Task: estimate the a learned potential, harmonic, on a structure that the potential relaxed and DFT didn't result for BiRbO3 in Pm-3m.
Answer: MLIP-predicted lowest ω_opt(Γ) (< 0 if imaginary) 119 cm^-1, highest Γ-point phonon frequency without LO-TO splitting (machine-learning potential) 545 cm^-1, lowest vibrational wavenumber among modes that double the unit cell (machine-learned force field, negative when imaginary) 47 cm^-1, frequency of the most unstable phonon mode with a machine-learned interatomic potential (negative, or 0 if all modes are stable) 0 cm^-1, highest phonon frequency from a machine-learned interatomic potential 686 cm^-1 and MLIP-predicted mean phonon wavenumber 236 cm^-1

Task: estimate the PET-MAD, harmonic, on a structure that the potential relaxed and DFT didn't result for InHfSbS5 in P21/m.
Answer: MLIP-predicted lowest ω_opt(Γ) (< 0 if imaginary) 12 cm^-1, highest Γ-point phonon frequency without LO-TO splitting (machine-learning potential) 332 cm^-1, lowest vibrational wavenumber among modes that double the unit cell (machine-learned force field, negative when imaginary) 6 cm^-1 and highest phonon frequency from a machine-learned interatomic potential 336 cm^-1

Task: estimate the a learned potential, harmonic, on a structure that the potential relaxed and DFT didn't result for Cd3Pr2Sb4 in Pc.
Answer: MLIP-predicted lowest ω_opt(Γ) (< 0 if imaginary) 15 cm^-1, highest Γ-point phonon frequency without LO-TO splitting (machine-learning potential) 199 cm^-1, lowest vibrational wavenumber among modes that double the unit cell (machine-learned force field, negative when imaginary) 15 cm^-1, frequency of the most unstable phonon mode with a machine-learned interatomic potential (negative, or 0 if all modes are stable) 0 cm^-1, highest phonon frequency from a machine-learned interatomic potential 207 cm^-1 and MLIP-predicted mean phonon wavenumber 105 cm^-1

Q: What does a learned potential, harmonic, on a structure that the potential relaxed and DFT didn't give for tetragonal MoZnSr2O6?
A: The MLIP-predicted lowest ω_opt(Γ) (< 0 if imaginary) is 40 cm^-1, the highest Γ-point phonon frequency without LO-TO splitting (machine-learning potential) is 834 cm^-1, the lowest vibrational wavenumber among modes that double the unit cell (machine-learned force field, negative when imaginary) is 23 cm^-1, the frequency of the most unstable phonon mode with a machine-learned interatomic potential (negative, or 0 if all modes are stable) is 0 cm^-1, the highest phonon frequency from a machine-learned interatomic potential is 834 cm^-1 and the MLIP-predicted mean phonon wavenumber is 314 cm^-1.

Q: What does a learned potential, harmonic, on a structure that the potential relaxed and DFT didn't give for ScAsSe in P4/nmm?
A: The MLIP-predicted lowest ω_opt(Γ) (< 0 if imaginary) is -144 cm^-1, the highest Γ-point phonon frequency without LO-TO splitting (machine-learning potential) is 243 cm^-1, the lowest vibrational wavenumber among modes that double the unit cell (machine-learned force field, negative when imaginary) is -144 cm^-1, the frequency of the most unstable phonon mode with a machine-learned interatomic potential (negative, or 0 if all modes are stable) is -144 cm^-1 and the highest phonon frequency from a machine-learned interatomic potential is 269 cm^-1.